Calculated properties

optB86b-vdW gives molybdenum(VI) oxide-II a volume of the unit cell (Z = 2) of 102.1 Å³. DFT (PBEsol) predicts that CoPt3O6 (space group Cmmm) (remark: not the ground state) has a unit cell volume of 219.6 Å³ and a number of formula units Z of 2.